At the r²SCAN with independent particles and HSE06's gap, at long wavelengths level, Th2S3-type Ti2O3 shows a Δn(ω→0) in the IPA of 0.845 and a static refractive index in the independent-particle approximation of 3.65.
At the r²SCAN with independent particles and HSE06's gap, at long wavelengths level, Ga4Al2O9 (P-3c1, trigonal) shows a Δn(ω→0) in the IPA of 0.024 and a static refractive index in the independent-particle approximation of 1.85.